Computed values

| formula | symmetry | lab value | method | constant-volume heat capacity (Cv, 50 K) [J/(mol K)] | constant-volume heat capacity (Cv, 100 K) [J/(mol K)] | constant-volume heat capacity (Cv, 200 K) [J/(mol K)] | constant-volume heat capacity (Cv, 298 K) [J/(mol K)] | constant-volume heat capacity (Cv, 600 K) [J/(mol K)] | constant-volume heat capacity (Cv, 1000 K) [J/(mol K)] |
|---|---|---|---|---|---|---|---|---|---|
| B6Ti5 | Cmmm | - | r²SCAN | 4 | 42 | 129 | 184 | 245 | 263 |
| Ta2Te3 | C2/m | - | r2SCAN+rVV10 | 51.0 | 94.0 | 115.5 | 120.5 | 123.5 | 124.5 |
| C18H20CuN4O6 | P-1 | - | r2SCAN+rVV10 | 98 | 196 | 328 | 451 | 750 | 951 |
| C18H20MnN4O8 | P-1 | - | r2SCAN+rVV10 | 117 | 230 | 377 | 505 | 801 | 1000 |
| C10H8CoN6O4S2 | P-1 | - | r2SCAN+rVV10 | 78 | 158 | 270 | 356 | 536 | 642 |
| rubidium cadmium tribromide (RbCdBr3) | Pnma | - | r2SCAN+rVV10 | 73.5 | 106.5 | 119.5 | 122.5 | 124.0 | 124.5 |
| SnGe7 | P-43m | - | r²SCAN | 56.0 | 118.4 | 171.2 | 185.6 | 196.0 | 198.4 |
| B12BrH12K3 | R-3m | - | r²SCAN | 95 | 134 | 199 | 294 | 484 | 582 |
| Cr3Cu2HfSe8 | R-3m | - | r²SCAN | 102 | 225 | 308 | 329 | 344 | 347 |
| As4F18Fe | P21/c | - | r2SCAN+U+rVV10 | 129 | 230 | 375 | 453 | 536 | 559 |
| C12H26Cl2N2O2 | P-1 | - | r2SCAN+rVV10 | 88 | 158 | 246 | 339 | 603 | 801 |
| AuLaOSe | Cmme | - | r²SCAN | 37.6 | 63.6 | 84.8 | 92.0 | 97.6 | 98.8 |
| MnTiO3 | Cmcm | MnTiO3 (R-3): heat capacity = 99.82 J/(mol K) (298 K) | r2SCAN+U | 15.5 | 41.0 | 76.5 | 95.0 | 115.0 | 121.0 |
| γ-trigermanium tetranitride (Ge3N4) | - | - | r²SCAN | 7.0 | 32.9 | 81.9 | 115.5 | 155.4 | 167.3 |
| Cs3F7Ni | P4/mbm | - | r2SCAN+U | 98 | 153 | 210 | 236 | 263 | 271 |
| Al2CaO6Si | Cc | Al2CaO6Si (Ca-Al pyroxene, C2/c): heat capacity = 165.7 J/(mol K) (298 K) | r²SCAN | 10 | 48 | 120 | 164 | 219 | 237 |
| BS2Tl | R-3m | - | r²SCAN | 30.0 | 46.4 | 68.4 | 80.4 | 93.6 | 97.2 |
| Rb4MnBr6 | R-3c | - | r2SCAN+U+rVV10 | 169 | 239 | 264 | 270 | 273 | 274 |
| cryolite (sodium aluminum hexafluoride) (Na3AlF6) | - | heat capacity = 222 J/(mol K) (cryolite, 289 to 328 K, mean over the temperature range) | r²SCAN | 36 | 98 | 174 | 207 | 237 | 245 |
| Ho2O11Te4 | C2/c | - | r²SCAN | 71 | 165 | 277 | 333 | 394 | 413 |
| LiFeO2 | Pna21 | LiFeO2 (phase not stated): heat capacity = 82.64 J/(mol K) (296.01 K) | r2SCAN+U | 7.6 | 24.4 | 55.6 | 73.6 | 91.6 | 96.8 |
| Ca5S6Sr | C2/m | - | r²SCAN | 53 | 166 | 253 | 277 | 294 | 298 |
| HgO7P2Pd | C2/c | - | r²SCAN | 47 | 87 | 144 | 183 | 238 | 260 |
| InPd2Y2 | P4/mbm | - | r²SCAN | 61.5 | 101.0 | 118.0 | 121.5 | 124.0 | 124.5 |
| HfO6V2 | C2/m | - | r2SCAN+U | 24.3 | 65.7 | 128.7 | 163.8 | 204.3 | 216.9 |
| InLiMo3O8 | P3m1 | - | r2SCAN+U | 20 | 70 | 172 | 231 | 295 | 313 |
| BiMg2Na3O6 | C2/m | - | r²SCAN | 23 | 89 | 193 | 241 | 282 | 293 |
| MgBr2·2H2O | C2/m | - | r2SCAN+rVV10 | 44.1 | 84.6 | 126.9 | 148.5 | 172.8 | 187.2 |
| O7SbY3 | P-1 | - | r²SCAN | 28 | 86 | 169 | 213 | 255 | 267 |
| Ba4GaO8Sb | Cmmm | - | r²SCAN | 67 | 154 | 251 | 294 | 333 | 343 |
| AgCoCr4Se8 | F-43m | - | r²SCAN | 97 | 218 | 305 | 328 | 344 | 347 |
| platinum disulphide (PtS2) | P63mc | PtS2 (P-3m1): heat capacity = 65.9 J/(mol K) (298.15 K) | r2SCAN+rVV10 | 11.1 | 30.0 | 56.1 | 65.1 | 72.3 | 73.8 |